Calculated properties

According to HSE06, Mg2AuCu3 (R-3m, #166) has a calculated band gap of 0.00 eV.
According to r2SCAN, Ca5Ir3O12 (P-62m, #189) (at 600 K) has a 50% quantile of the κ_L-weighted phonon frequency distribution for a 100 nm grain size of 110 cm^-1 and a 90% quantile of the κ_L-weighted phonon frequency distribution for a 100 nm grain size of 243 cm^-1.
According to r²SCAN with HSE06 band edges, Be at the Al position in Al2O3 (alumina) (Pna21, #33) (site 4a at 0.18 0.35 0.2) (remark: further charges may be stable) has a full width at half maximum of the emission band at room temperature for electron capture at charge 0 of 0.82 eV.
According to r2SCAN, Mn2AlB4 (Immm) has a mean atomic volume of 8.4 Å3/atom.
According to HSE06 + spin-orbit coupling, the Al0.6875Ga0.3125N/In0.0625Al0.9375N interface on AlN(0001) (remark: this method failed a lab check: barrier for holes) has an E_v(Al0.6875Ga0.3125N) - E_v(In0.0625Al0.9375N) of 0.0857 eV.
According to r²SCAN+D3(BJ), PrHI2 (P63/mmc) has a heat of formation of -1.65 eV per atom.
At the HSE06 level, Li2CuIBr2 (Cmc21, #36) shows a calculated direct gap E_g^dir of 4.10 eV, a calculated E_g (with SOC) of 3.99 eV and a calculated lowest direct energy gap with spin–orbit effects of 3.99 eV.
According to r2SCAN, Ba3AuIn (Fmmm, #69) has a density of states at the Fermi level of 0.72 per eV per atom.